Simulation summary

At the r2SCAN+U level, Ni1 O4 W1 [C2/m] (at 300 K) shows a lattice heat conductivity of 5.8 W/(m K), a lattice thermal conductivity κ$_{pure}$ of isotopically pure material of 5.8 W/(m K), a lattice thermal conductivity of a polycrystal with 100 nm grains of 3.4 W/(m K), a lattice heat diffusivity of 2.3 mm²/s, a volumetric heat capacity at constant volume of 2.48 MJ/(m³ K) and a heat-capacity-weighted phonon–phonon linewidth in per cent of frequency of 1.8.
At the r2SCAN meta-GGA level, the (110) facet of Si4 Ti5 [P4$_1$2$_1$2] (outermost layer Si4 Ti5, subsurface 2 Si) shows an azimuthally averaged tensile surface stress of 1.3 N/m.
According to r2SCAN meta-GGA, ordered Ba$_{1.5}$Sr$_{0.5}$SnO$_3$ [P$\bar{3}$m1] has a nearest-neighbour Sn–O distance of 2.03 angstrom, a nearest-neighbour Sr–O distance of 2.41 angstrom and a nearest-neighbour Ba–O distance of 2.84 angstrom.
According to r2SCAN with HSE06 band edges, a PtTi/a-HfO$_2$ stack (remark: a learned potential made the glass; doubtful) has a hole Schottky barrier of 4.095 eV.
At the r2SCAN meta-GGA level, Ni5 Sc1 [F$\bar{4}$3m] shows a min. optical phonon freq. at Γ (imag. as negative) of 106.8 cm^-1.
According to HSE06 hybrid DFT, monoclinic BaBiO3 [C2/m] has a calculated bandgap energy of 0.69 eV.
At the r2SCAN with spin–orbit coupling level, electrons in B2 Ca1 Li4 O6 [Pnnm] shows a (S²σ/τ)_max at T = 300 K of 3.5 ×10¹⁰ W/(m K² s), a (S²σ/τ)_max at T = 600 K of 9.7 ×10¹⁰ W/(m K² s) and a (S²σ/τ)_max at T = 900 K of 17 ×10¹⁰ W/(m K² s).
According to r2SCAN meta-GGA, Ag1 Ba1 Ge1 In2 [Imm2] has a Ba 5d contribution to N(E$_F$) in states per eV per Ba atom of 0.32, an Ag 4d contribution to N(E$_F$) in states per eV per Ag atom of 0.046, an In 5s contribution to N(E$_F$) in states per eV per In atom of 0.042, an In 5p contribution to N(E$_F$) in states per eV per In atom of 0.24, a Ge 4s contribution to N(E$_F$) in states per eV per Ge atom of 0.027 and a Ge 4p contribution to N(E$_F$) in states per eV per Ge atom of 0.23.
At the r2SCAN meta-GGA level, rhombohedral BiAlO3 [R3c] (+1.2% uniaxial strain along [11-20]) shows an electron effective mass of 0.37 mₑ.
At the r2SCAN meta-GGA level, In1 O1 Sb1 Sc4 [Cmcm] shows an E$_f$ of -1.41 eV per atom.
According to r2SCAN+rVV10, Ga1 In1 Mg1 Te4 [I$\bar{4}$] has a √⟨u_c²⟩ of Mg at 298 K of 0.145 angstrom, a root mean square atomic displacement (Mg, ⊥ c, 298 K) of 0.132 angstrom, a √⟨u_c²⟩ of In at 298 K of 0.120 angstrom, a root mean square atomic displacement (In, ⊥ c, 298 K) of 0.132 angstrom, a √⟨u_c²⟩ of Ga at 298 K of 0.119 angstrom and a root mean square atomic displacement (Ga, ⊥ c, 298 K) of 0.121 angstrom.
According to r2SCAN with spin–orbit coupling, electrons in antiperovskite Rb$_3$AuO [Pm$\bar{3}$m] (remark: The undoped crystal's own electrons and holes change the coefficient by 10 μV/K or more up to 10¹⁸ per cm³ at 300 K, up to 10²⁰ at 600 K and up to 10²⁰ at 900 K, and the second set's often at heavier doping and lower temperature too. Those values hang on the gap, and on giving electrons and holes the same relaxation time. r2SCAN usually makes a gap too narrow. HSE06 gives these bands a gap of 0.94 eV) has a (S²σ/τ)_max at T = 300 K of 7.8 ×10¹⁰ W/(m K² s), a (S²σ/τ)_max at T = 600 K of 22 ×10¹⁰ W/(m K² s) and a (S²σ/τ)_max at T = 900 K of 39 ×10¹⁰ W/(m K² s).
At the DFT (PBEsol) level, $\mathrm{Va_{Si}}^{×}$ in Fe10 Si2 Zr1 [C2/m] (26-atom cell) (remark: doubtful: it relaxed to a cell whose proportions differ from the given one's by over 8%) shows a DOS within ~0.4 eV of E$_F$ of 0.972 states/eV per atom, a spin polarization near the Fermi level of -7.95 %, a total spin moment per cell of 36.74 μB and a max. atomic spin moment m$_s$ of 2.201 μB.
At the DFT (PBEsol) level, Mg1 Nb6 O16 [Cm] shows a rigidity modulus of 84 GPa and a Young's modulus of 217 GPa.
At the r2SCAN+rVV10 level, the (111) facet of Ba6 F1 N1 Sn2 [Fm$\bar{3}$m] (outermost layer Ba$_3$Sn, subsurface N) shows an E$_{vac}$ − E$_F$ of 2.31 eV.
At the r2SCAN and r2SCAN+rVV10 level, Ga2 Se1 Te2 [Cc] (remark: signs depend on the cell's orientation) shows a 33 component of the linear electro-optic tensor r of 7.12 pm/V, a 11 component of the linear electro-optic tensor r of 4.33 pm/V, a 13 component of the linear electro-optic tensor r of -4.00 pm/V, a 51 component of the linear electro-optic tensor r of -2.66 pm/V, a 53 component of the linear electro-optic tensor r of 2.27 pm/V and a 31 component of the linear electro-optic tensor r of 1.77 pm/V.
According to r2SCAN meta-GGA, Y4PdAg2Al [R-3m] has a nearest-neighbour Y–Pd distance of 3.00 angstrom, a nearest-neighbour Y–Ag distance of 3.03 angstrom and a nearest-neighbour Y–Al distance of 3.15 angstrom.
At the PET-OMat-S (machine-learned potential) level, C5 Mo1 Nb2 W2 [P3m1] shows an isotropic shear modulus μ (Hill approximation) of 183.3 GPa, a Young's modulus (Voigt–Reuss–Hill average) of 462.2 GPa, a single-crystal elastic constant C11 of 560.9 GPa, a single-crystal elastic constant C12 of 191.7 GPa, a single-crystal elastic constant C13 of 163.3 GPa and a single-crystal elastic constant C33 of 753.8 GPa.
At the r2SCAN meta-GGA level, Co1 Ni2 Se4 [Imma] shows a Drude plasma energy ħΩ_p of 3.03 eV, a Fermi velocity v$_F$ (rms) of 3.84 ×10⁵ m/s, a λ × ρ$_0$ of 21.6 ×10⁻¹⁶ Ω m², a minimum unscreened plasma frequency of 2.98 eV, a maximum plasma frequency of 3.11 eV and a product of resistivity and electron mean free path along the most favourable axis of 21.1 ×10⁻¹⁶ Ω m².
According to r2SCAN+rVV10, orthorhombic C6H5AgN2O2S [P212121, no. 19] has a calculated bandgap energy of 2.29 eV.
According to r2SCAN meta-GGA, La2 Pt1 Sn3 [Cm] has an absorptive part of the interband relative permittivity at 0.5 eV of 76, an absorptive part of the interband relative permittivity at 0.75 eV of 52, an absorptive part of the interband relative permittivity at 1 eV of 38, an absorptive part of the interband relative permittivity at 1.25 eV of 30, an absorptive part of the interband relative permittivity at 1.5 eV of 26 and an absorptive part of the interband relative permittivity at 2 eV of 23.
According to HSE06 hybrid DFT, ordered GaP$_{0.125}$As$_{0.75}$Sb$_{0.125}$ [R3m] has a calculated bandgap energy of 0.51 eV.
According to HSE06 hybrid DFT, BaPdSiGe2 [I4mm] (+2% biaxial strain in the (100) plane) has a volume per atom of 21.4 Å³ per atom.
At the r2SCAN meta-GGA level, the V 2p core level of Nb2 O11 Sr1 V2 [Cm] (reference: vanadium, in space group 229) shows a core-level binding energy referenced to the VBM of 514.26 eV, a shift in binding energy of 2.16 eV, an initial-state CLS of 0.17 eV and a final-state relaxation component of ΔBE of 1.99 eV.